When CaCu2F8 (space group I422) is calculated with r²SCAN, the max. EO coefficient rij is 0.84 pm/V, the maximum n³r is 3.70 pm/V and the maximum electro-optic figure of merit n³r/ε (ε along the field) is 0.74 pm/V.

We ran r2SCAN+rVV10 on Ba5O2P2 (space group Fmmm) and found that its centroid of the Ba-projected phonon DOS is 84 cm⁻¹, its centroid of the P-projected phonon DOS is 171 cm⁻¹ and its centroid of the O-projected phonon DOS is 263 cm⁻¹.

When DyO4Ta (space group C2/c) is calculated with r²SCAN, the one-dimensional r.m.s. amplitude of vibration of dysprosium atoms at 298 K is 0.062 Å, the one-dimensional r.m.s. amplitude of vibration of tantalum atoms at 298 K is 0.057 Å and the one-dimensional r.m.s. amplitude of vibration of oxygen atoms at 298 K is 0.076 Å.

When P3Pd3Sr2 (space group Immm) is calculated with r2SCAN+SOC (remark: The undoped crystal's own electrons and holes change the coefficient by 10 μV/K or more up to 10²¹ per cm³ at 300 K, up to 10²¹ at 600 K and up to 10²¹ at 900 K, and the second set's often at heavier doping and lower temperature too. Those values, of which some even have their sign reversed, hang on the overlap, and on giving electrons and holes the same relaxation time. r2SCAN can close a real gap), the intrinsic conductivity normalised by the relaxation time τ at 300 K is 180 ×10¹⁸ per Ω m s, the intrinsic conductivity normalised by the relaxation time τ at 600 K is 180 ×10¹⁸ per Ω m s and the intrinsic conductivity normalised by the relaxation time τ at 900 K is 180 ×10¹⁸ per Ω m s.

When Cl4KTl (space group I41/a) is calculated with r2SCAN+rVV10 and r2SCAN, the frequency of the strongest IR mode is 275 cm⁻¹, the IIR of the strongest band is 263 km/mol, the total integrated IR intensity is 685 km/mol and the maximum polar LO phonon wavenumber is 300 cm⁻¹.

We ran r2SCAN shifted to the HSE06 gap on AgCu6Mo5O24V (space group P1) and found that its index of refraction at 589 nm for light polarized 47° from the c-axis is 2.18, its 589 nm refractive index along an indicatrix axis inclined at 42° to a is 2.30 and its index of refraction at 589 nm along a principal axis tilted 28° from b is 2.35.

When MnTe2Zr6 (space group P-62m) is calculated with r²SCAN, the compression modulus is 109 GPa.

When Au2Pd2Zn5 (space group P-1) is calculated with r²SCAN, the average volume of palladium atoms by Bader partitioning is 17.2 Å^3, the average volume of gold atoms by Bader partitioning is 19.6 Å^3 and the average volume of zinc atoms by Bader partitioning is 12.1 Å^3.

We ran r2SCAN with HSE06 band edges on a vacancy on the N sublattice in Ag3NO3Se (space group R3c) (remark: Its formation energy is below zero at every Fermi level, so either the crystal takes up this defect in bulk, or a competing phase that would limit it isn't listed) and found that its (+1/0) defect level above the top of the valence band is 1.02 eV, its (+1/0) defect level below the bottom of the conduction band is 0.84 eV and its (0/-1) defect level below the bottom of the conduction band is 0.46 eV.

We ran r2SCAN+rVV10 on the W (110)/C-terminated Ti3AlC (001) interface and found that its interfacial cleavage energy is 4.77 J m⁻², its adhesion energy Wad (capped at twice the metal's surface energy) is 4.77 J m⁻², its equilibrium wetting angle θeq is 77.3 ° and its interfacial distance is 1.63 Å.

We ran r²SCAN on H5K4O16PS3 (space group P1) and found that its calculated band-gap energy is 6.17 eV.

When Al3CrV12 (space group Pmmm) is calculated with r²SCAN, the V 3d contribution to N(EF) in states per eV per V atom is 0.90, the Cr 3d contribution to N(EF) in states per eV per Cr atom is 0.25 and the Al 3p contribution to N(EF) in states per eV per Al atom is 0.14.

When the Au (111)/ZnTiO3 (10−14) interface is calculated with r2SCAN+rVV10 (remark: this method failed a lab check: a work of adhesion's change between two substrates), the interfacial cleavage energy is 0.72 J m⁻², the adhesion energy Wad (capped at twice the metal's surface energy) is 0.72 J m⁻² and the equilibrium wetting angle θeq is 115 °.

We ran r2SCAN+rVV10 shifted to the HSE06 gap on Rb4GeBr6 (space group R-3c) and found that its long-wavelength refractive index is 1.83, its ion-clamped dielectric constant is 3.35, its refractive index at 589 nm is 1.89, its long-wavelength Δn is 0.005, its birefringence at 589 nm is 0.005 and its Abbe coefficient is 19.

When C11H8Cl2N2OS (space group P-1) is calculated with r2SCAN+rVV10, the ΔEf is -0.12 eV atom⁻¹.

We ran HSE06 on a Si dopant on an Al site in Al2CaO4 (space group P21/c) (Wyckoff position 4e at (0.23, 0.06, 0.37)) (remark: further charges may be stable) and found that its (+1/-1) defect level above the top of the valence band is 6.16 eV and its (+1/-1) defect level below the bottom of the conduction band is 0.10 eV.

When OTiZr3 (space group Pm-3m) is calculated with r²SCAN, the ε′(633 nm) is -0.67 and the ε2 at 633 nm is 30.

When CaSe6Si2Ti (space group R3) is calculated with r²SCAN, the ΔEf is -1.04 eV atom⁻¹.

When BrCl3PbSn (space group Cmcm) is calculated with r2SCAN+SOC, the hole-band spin splitting is 0.00 meV, the valence-band spin-splitting strength αv is 0.00 eV Å, the conduction band spin-splitting energy is 0.00 meV and the conduction band spin splitting parameter αc is 0.00 eV Å.

When orthorhombic CMo2 is calculated with r²SCAN, the rms displacement u_rms of Mo along [100] at T = 298 K is 0.056 Å, the root mean square displacement (RMSD) of Mo along the crystallographic b axis at 298 K is 0.057 Å, the rms vibrational amplitude of molybdenum in the c direction at 298 K is 0.054 Å, the rms displacement u_rms of C along [100] at T = 298 K is 0.067 Å, the root mean square displacement (RMSD) of C along the crystallographic b axis at 298 K is 0.060 Å and the rms vibrational amplitude of carbon in the c direction at 298 K is 0.060 Å.

We ran HSE06+SOC on electrons in Sr3SnTe4 (space group P4/mmm) and found that its S at carrier concentration 1e+18 cm⁻³ and T = 900 K is -560 μV/K, its S at carrier concentration 1e+19 cm⁻³ and T = 900 K is -372 μV/K, its S at carrier concentration 1e+20 cm⁻³ and T = 900 K is -199 μV/K and its S at carrier concentration 1e+21 cm⁻³ and T = 900 K is -86 μV/K.

When a neutral vacancy on the C sublattice in CV3 (space group Pmmn) (32-site supercell) is calculated with HSE06, the DOS within ~0.4 eV of EF is 0.479 states/eV per atom.

When GaLa6Ru2 (space group C2/m) is calculated with r²SCAN, the avg. Bader charge (La) is 0.83 e, the avg. Bader charge (Ru) is -1.60 e and the avg. Bader charge (Ga) is -1.74 e.

When CsGd2LiO4 (space group Cmcm) is calculated with r²SCAN, the compression modulus is 93 GPa.

We ran r2SCANh on Cs3Ge3Lu2O16TaTe (space group Cm) (remark: without LO-TO splitting) and found that its highest-frequency Γ mode without LO–TO splitting is 891 cm⁻¹.

We ran r2SCAN+rVV10 on BiGaY2 (space group Cmcm) and found that its bare intraband plasma frequency ħω_p is 2.28 eV, its minimum unscreened plasma energy over polarizations is 1.37 eV, its lowest plasmon energy is 14.11 eV, its solar absorptance αs (opaque) is 55 %, its VLT (10 nm film) is 30 % and its energy width ΔE of the hyperbolic window is 0.00 eV.

We ran r²SCAN on Al3GaN4 (space group R-3m) (ε_[1-100] = -1.5%, uniaxial) and found that its E_strained − E_unstrained is 3.441 meV/atom and its σ (uniaxial, tension positive) is -8.541 GPa.

When a native S interstitial in B1 MgS is calculated with r2SCAN with HSE06 band edges, the (+2/+1) defect level above the top of the valence band is 0.26 eV, the (+2/+1) defect level below the bottom of the conduction band is 3.55 eV, the (+1/0) defect level above the top of the valence band is 0.95 eV and the (+1/0) defect level below the bottom of the conduction band is 2.86 eV.

We ran r²SCAN on ZnZr2F11 (space group C2/c) and found that its Vzz(Zn) is 0.83 ×10²¹ V/m², its ηQ(Zn) is 0.53, its magnitude of the Zn quadrupole coupling constant is 2.46 MHz, its highest NQR transition frequency for Zn is 0.703 MHz, its Vzz(Zr) is 9.18 ×10²¹ V/m² and its ηQ(Zr) is 0.28.

We ran r2SCAN with HSE06 band edges on a vacancy on the O sublattice in Mg4O9Sb2 (space group P-3c1) (Wyckoff position 6f (0.29, 0, 0.25), growth conditions most favorable for the defect) and found that its formation energy E_f of the defect with charge +2 for a Fermi level at the top of the valence band is -2.84 eV, its formation energy E_f of the defect with charge +1 for a Fermi level at the top of the valence band is -0.09 eV, its formation energy E_f of the defect with charge 0 for a Fermi level at the top of the valence band is 3.01 eV, its formation energy E_f of the defect with charge -1 for a Fermi level at the top of the valence band is 7.72 eV and its formation energy E_f of the defect with charge -2 for a Fermi level at the top of the valence band is 12.99 eV.

When a ScRh/N-terminated diamond (100) stack is calculated with r²SCAN, the areal energy density of the interface is 1.68 J m⁻².

When C2Co3O10Se2 (space group C2/m) is calculated with PBEsol+DMFT at 600 K, the relative DMFT spectral weight of the magnetic ions at the poorer gap edge (taken as 0 for no gap or a gap set by a wide band) is 4 %.